Pt8FeV2 (space group C2/m); r2SCAN; resistivity times mean free path along worst axis 20.6 ×10⁻¹⁶ Ω m²; spin polarisation of current 11 %
NbTiCa2N4 (space group P2/m); r2SCAN; resistivity times mean free path along worst axis 19.0 ×10⁻¹⁶ Ω m²
Ni9Cr2V (space group P4/mmm); r2SCAN; resistivity times mean free path along worst axis 31.5 ×10⁻¹⁶ Ω m²; spin polarisation of current 40 %
Zn8CuIr2 (space group Immm); r2SCAN; resistivity times mean free path along worst axis 17.9 ×10⁻¹⁶ Ω m²